First-principles data

1. triclinic Br2 S2 Zr1 in P-1, no. 2: r2SCAN meta-GGA non-SOC r2SCAN band gap 1.63 eV
2. orthorhombic F1 O1 Rh1 in Pmmn, no. 59: r2SCAN meta-GGA non-SOC r2SCAN band gap 0.54 eV